r2SCAN with HSE06 band edges predicts that a F-on-S antisite defect (FS) in CuCaSF (No. 129) (in the growth that favours it most) (remark: further charges may be stable) has a formation energy (EF = Eg/2) of 2.50 eV.
r2SCAN with HSE06 band edges predicts that H in an interstitial position (H_i) in monazite-type VLaO4 (in the growth that favours it most) has a formation energy (EF = Eg/2) of 0.24 eV.
r2SCAN+rVV10 with HSE06 band edges gives interstitial H in Mg3HgSe4 (P-43m) (in the growth that favours it most) a formation energy (EF = Eg/2) of 1.24 eV.
r2SCAN with HSE06 band edges gives a substitutional Si impurity at the Al site (SiAl) in rhombohedral AlBiO3 (No. 161) (in the growth that favours it most) (remark: further charges may be stable) a formation energy (EF = Eg/2) of 1.44 eV.
r2SCAN with HSE06 band edges gives a substitutional Er impurity at the Zn site (ErZn) in Sn2ZnO5 (No. 63) (in the growth that favours it most) a formation energy (EF = Eg/2) of -0.84 eV.
r2SCAN+rVV10 with HSE06 band edges predicts that Cu vacancy in AgCuAl2Te4 (I-42m) (in the growth that favours it most) has a formation energy (EF = Eg/2) of -0.32 eV.
r2SCAN with HSE06 band edges predicts that a missing Cu atom (VCu) in chalcopyrite InCuS2 (No. 122) (in the growth that favours it most) has a formation energy (EF = Eg/2) of 0.26 eV.
r2SCAN with HSE06 band edges predicts that a missing Al atom (VAl) in Al2MgS4 (No. 62) (site 4a at 0 0 0, in the growth that favours it most) has a formation energy (EF = Eg/2) of 2.11 eV.
r2SCAN+rVV10 with HSE06 band edges predicts that an Al self-interstitial (Al_i) in chalcopyrite AlInAs2 (in the growth that favours it most) has a formation energy (EF = Eg/2) of 3.07 eV.
r2SCAN+rVV10 with HSE06 band edges predicts that a S-on-Sn antisite defect (SSn) in SnBaS3 (No. 62) (in the growth that favours it most) (remark: further charges may be stable) has a formation energy (EF = Eg/2) of 1.49 eV.
r2SCAN with HSE06 band edges predicts that Eu on Zn's site in MgZn2S3 (Imm2) (in the growth that favours it most) has a formation energy (EF = Eg/2) of 1.61 eV.
r2SCAN+rVV10 with HSE06 band edges gives a substitutional F impurity at the I site (FI) in alpha-ZrI2 (site 2e at 0.1 0.25 0.11, in the growth that favours it most) a formation energy (EF = Eg/2) of 0.88 eV.